r²SCAN+rVV10 gives ZnIBr (space group Cc, No. 9) a volumetric mass density of 4.63 g cm⁻³, a decomposition energy (negative if stable) of 9 meV/atom and a cohesion energy of 2.37 eV per atom. rev-vdW-DF2 gives Tb2O2BrCl (space group P4/nmm, No. 129) (remark: 4f levels left out) a theoretical band gap of the free-standing monolayer of 4.59 eV.